Computed values

We ran r2SCANh on hexagonal Sr3SnTeS7 in No. 173 and found that its magnetic moment is 0.00 μB/formula unit. When trigonal Mg3B4O in No. 164 is calculated with DFT-r2SCAN, the magnetic moment is 0.00 μB/formula unit. When LiRu3Al4 in Pmmm is calculated with DFT-r2SCAN, the magnetic moment is 0.00 μB/formula unit. We ran DFT-PBE on tetragonal scandium antimonide Sc2Sb in No. 129 and found that its magnetic moment is 0.32 μB/formula unit. When Ba3Bi2O7 in I4/mmm is calculated with DFT-r2SCAN, the magnetic moment is 0.00 μB/formula unit. We ran DFT-r2SCAN on wurtzite MgSe in P63mc and found that its magnetic moment is 0.00 μB/formula unit. When hexagonal europium nickel boride EuNi4B in No. 191 is calculated with DFT-r2SCAN, the magnetic moment is 6.58 μB/formula unit. When orthorhombic sodium strontium manganese arsenide NaSr2Mn2As3 in No. 63 is calculated with DFT-r2SCAN, the magnetic moment is 0.00 μB/formula unit. We ran r2SCAN+rVV10 on triclinic K2CoCr4O14·2H2O in No. 2 (remark: the magnetic order is undecided) and found that its magnetic moment is 3.00 μB/formula unit. We ran DFT-r2SCAN on tetragonal magnesium ruthenium tin silicide Mg2Ru5SnSi2 in No. 127 and found that its magnetic moment is 1.47 μB/formula unit. When Pa15SnN16 in Im-3m is calculated with DFT-r2SCAN, the magnetic moment is 0.00 μB/formula unit. We ran DFT-r2SCAN on tetragonal rubidium copper palladium fluoride Rb2CuPdF6 in No. 139 and found that its magnetic moment is 0.00 μB/formula unit.